With r²SCAN, we obtain for tetragonal PdPt₉Cu₂ (P4/mmm) a nearest-neighbour bond length d(Pt–Cu) of 2.72 Å, a first-neighbor distance r(Pt–Pt) of 2.73 Å and a nearest-neighbour bond length d(Pd–Pt) of 2.74 Å.